DFT results

amorphous SiO<sub>2</sub>/largely crystalline HfO<sub>2</sub> with an oxide layer whose cations are 75% Dy and 25% Zr by r2SCAN with HSE06's opening (remark: a learned potential made the glass; 4f levels left out) → calculated slab band gap 5.089 eV
amorphous SiO2/largely crystalline HfO2 with an oxide layer of 75% Ce and 25% Tc by r2SCAN with HSE06's opening (remark: a learned potential made the glass) → calculated slab band gap 1.938 eV